HSE06, with the vacuum from r2SCAN+rVV10 gives the (10-14) surface plane of SrPbB2O6 (R-3) a surface IP (HSE06) of 7.53 eV and an E_vac − EC (HSE06) of 3.87 eV.

HSE06, with the vacuum from r2SCAN+rVV10 predicts that the (0001) surface plane of GaZnAsI (P-3m1) has a surface IP (HSE06) of 4.14 eV and an E_vac − EC (HSE06) of 2.73 eV.

HSE06, with the vacuum from r2SCAN+rVV10 gives the (100) surface plane of Sb2Te5O16F8 (P21/c) a surface IP (HSE06) of 10.73 eV and an E_vac − E_CBM (HSE06, most stable face) of 7.35 eV.

HSE06, with the vacuum from r2SCAN+rVV10 gives the (001) surface plane of Hg2P2Se6 (C2/c) a surface IP (HSE06) of 6.16 eV and an E_vac − EC (HSE06) of 4.24 eV.